DFT results

MgZnAl4 (space group Cmc21) by r2SCAN -> shortest Al–Al distance 2.82 angstrom, Zn–Al nearest-neighbor distance 2.82 angstrom, Mg–Zn nearest-neighbor distance 2.84 angstrom